Computed values

Formula, Space group, Functional, Result
IrRh, Pmmn, PBEsol, unit-cell volume 55.05 Å³; number of formula units Z 2
mohite (dicopper tin trisulfide), -, PET-OMat-S (machine-learned potential), unit-cell volume 490.7 Å³; number of formula units Z 4; volume per atom 20.45 Å³
LiCuO, I4/mmm, PBEsol+D3(BJ), unit-cell volume 259.5 Å³; number of formula units Z 8
Ca₂Ag₁₂Ga₅, R3̄m, r2SCAN, unit-cell volume (hexagonal axes) 1074 Å³; number of formula units Z 3